| Compound | Symmetry | Functional | Result |
|---|---|---|---|
| SrNb4O11 | P6322 | r²SCAN | mean net atomic charge of Sr from Bader analysis 1.67 e; mean net atomic charge of Nb from Bader analysis 2.91 e; mean net atomic charge of O from Bader analysis -1.21 e |
| LaAs3 | C2/m | r²SCAN | mean net atomic charge of La from Bader analysis 1.61 e; mean net atomic charge of As from Bader analysis -0.54 e |